Simulation summary

hybrid DFT (HSE06) run on lithium tantalum bismuth oxide (Li6TaBiO8) (Fmm2), uniaxial strain ε = -1% along [010] finished: lattice parameter a = 12.01 Å, unit-cell edge length b = 12.02 Å, c = 8.581 Å, density = 5.999 g/cm3, ⟨dNN⟩ = 1.978 Å, shortest Bi–neighbor distance in the first coordination shell = 2.004 Å